Crystal	Space group	Case	Method	Remark	Result
Cs2MnBr4Cl2	I4/mmm	-	r²SCAN+U+rVV10	-	net magnetic moment μ 0.00 μB per atom
YZrAl₄	F4̄3m	-	LDA	-	wavenumber of the lowest-lying optical phonon at the Brillouin zone centre (negative if imaginary) 161.4 1/cm
TaTiPtAl₃	P3̄m1	62% unlike-species pairs, P3̄m1 ordering	PBEsol	-	formation energy -0.64 eV atom⁻¹
Ti₅Te₄	I4/m	neutral V_Ti, Ti-rich environment, lattice site 8h, frac. coords 0.32 0.39 0	r2SCAN	-	unrelaxed E_form 1.01 eV
ordered Hg₀.₅Zn₀.₅Se	Pna2₁	-	r²SCAN+rVV10	-	splitting of the top two valence bands 0.00 eV
La₂MgMnO₆	R3̄	-	GW (G0W0 from r²SCAN)	-	calculated direct gap Eg^dir 4.39 eV; calculated band gap with SOC 4.33 eV; quasiparticle renormalization factor Z at the VBM 0.73; quasiparticle renormalization factor Z at the CBM 0.72
La₃Ni₂Ge₂	Immm	(010) face, t_film = 8.6 Å	HISS	doubtful: it includes the strain energy of another functional's geometry	surface energy per unit area 1.13 J m⁻²
F in an interfacial interstitial site of the GaAs/Ge(001) heterostructure	-	1.55 x 10^14 cm^-2	HSE06	-	segregation energy from bulk Ge -0.50 eV; segregation energy E_seg from the GaAs interior -0.30 eV; partitioning energy (bulk GaAs minus bulk Ge) -0.20 eV